Within DFT (LDA), Ca2Zn3Ga [P63/mmc] is found to have a volume of the conventional unit cell of 217.8 Å³ and a number of formula units Z of 2. Within DFT (r2SCAN), Sn5SiC4 [Cm] is found to have a volume of the conventional unit cell of 347.3 Å³ and a number of formula units Z of 2. La2Co3Ga [R-3m] was studied in DFT-PBEsol, where its volume of the conventional unit cell (hexagonal axes) equals 296.3 Å³, its number of formula units Z equals 3 and its volume per atom equals 16.46 Å³. TaNbO5 [P21/m] was studied in SevenNet-l3i5 (machine-learned potential), where its volume of the conventional unit cell (Z = 2) equals 199.4 Å³. GaP [P63/mmc] was studied in DFT-PBEsol, where its volume of the conventional unit cell equals 66.57 Å³, its number of formula units Z equals 2 and its volume per atom equals 16.64 Å³. Within PET-MAD-S 1.6 (machine-learned potential), La2Pt2O7 [Fd-3m] is found to have a volume of the conventional unit cell (Z = 8) of 1169 Å³. Within rVV10, Ta2AgF12 [P-1] is found to have a volume of the conventional unit cell of 219.8 Å³, a number of atoms in the cell of 15 and a volume per atom of 14.65 Å³. Within DFT-PBE, NbWCrSi6 [I4mm] is found to have a volume of the conventional unit cell of 242.7 Å³, a number of atoms in the cell of 18 and a volume per atom of 13.49 Å³. Within PBE+D3(BJ), Nb3WS4Te4 [R3m] is found to have a volume of the conventional unit cell (hexagonal axes, Z = 3) of 778.9 Å³ and a volume per atom of 21.64 Å³. Within r²SCAN+rVV10, Tl3PO4 [P63] is found to have a volume of the conventional unit cell (Z = 2) of 297.8 Å³ and a volume per atom of 18.61 Å³. Ti6C2N [P42/mnm] was studied in hybrid DFT (HSE06), where its volume of the conventional unit cell equals 227.0 Å³, its number of formula units Z equals 2 and its volume per atom equals 12.61 Å³. Within DFT (r2SCAN), HoTiTaO6 [Pna21] is found to have a volume of the conventional unit cell of 416.9 Å³ and a number of atoms in the cell of 36. Within DFT (r2SCAN), Cs2TaBr6 [Fm-3m] is found to have a volume of the conventional unit cell of 1276 Å³ and a number of formula units Z of 4. Mg15Zn16SnS32 [I-4m2] was studied in r²SCANh, where its volume of the conventional unit cell equals 2732 Å³, its number of formula units Z equals 2 and its volume per atom equals 21.34 Å³. Within DFT (r2SCAN), ordered Ir2In1.5Ga0.5B [Cm] is found to have a volume of the conventional unit cell (20 atoms) of 309.8 Å³. AsSeBr [P63mc] was studied in r²SCAN+D3(BJ), where its volume of the conventional unit cell equals 154.3 Å³ and its number of atoms in the cell equals 6. Hf2SnN [R3m] was studied in hybrid DFT (HSE06), where its volume of the conventional unit cell (hexagonal axes) equals 199.4 Å³, its number of atoms in the cell equals 12 and its volume per atom equals 16.62 Å³. Ba2Mg6In [C2/m] was studied in DFT (r2SCAN), where its volume of the conventional unit cell (18 atoms) equals 547.7 Å³ and its volume per atom equals 30.43 Å³. Within PBE+D3(BJ), ordered InTe0.5Se0.5 [Cm] is found to have a volume of the conventional unit cell (24 atoms) of 777.5 Å³. Within DFT-PBEsol, Cs3RbO2 [P-4m2] is found to have a volume of the conventional unit cell of 169.7 Å³ and a number of formula units Z of 1. Within DFT (LDA), TiNb7 [I4/mmm] is found to have a volume of the conventional unit cell (16 atoms) of 271.4 Å³. Within MS2, K4Nb2S11 [Pca21] is found to have a volume of the conventional unit cell (Z = 4) of 1812 Å³. Within DFT-PBEsol, Ti3Mn2Pd [P4/mmm] is found to have a volume of the conventional unit cell of 80.94 Å³ and a number of atoms in the cell of 6. Within DFT-PBEsol, β-Be3N2 is found to have a volume of the conventional unit cell of 67.88 Å³ and a number of atoms in the cell of 10.